Calculated properties

baddeleyite-type NbON (P21/c) / r2SCAN+rVV10 / total magnetic moment per formula unit: 0.00 μB
La24ScGa7O48 (Cm) / r2SCANh / M_tot: 0.00 μB per formula unit
YRhZn (Pnma) / r²SCAN / M_tot: 0.00 μB per formula unit
Dy₂SeSCl₂ (Pmm2) / vdW-DF3-opt2 (remark: 4f moments left out) / total spin moment: 0.00 μB/formula unit
Tl₂U₂O₇ (Imma) / GGA-PBEsol / net moment: 0.00 μB/formula unit
WO2F (P4/mmm) / r2SCAN+rVV10 / magnetic moment per formula unit: 0.00 μB
Mg₂IrSn₂ (I4₁/amd) / r²SCAN / net magnetic moment: 0.00 μB per formula unit
ScGe₂VSe₆ (Fdd2) / r2SCAN+rVV10 / total magnetic moment per formula unit: 0.00 μB
BaOsRuO₆ (P312) / LAK / magnetic moment: 0.00 μB per formula unit
ZrMo2N4 (Pbcn) / r²SCAN / magnetic moment: 0.00 μB per formula unit
BeNiMnO₄ (P4₁22) / r2SCAN+U (remark: the magnetic order is undecided) / total spin moment per formula unit: 0.00 μB
SrBi2O4 (Pbam) / r2SCAN+rVV10 / M_tot: 0.00 μB per formula unit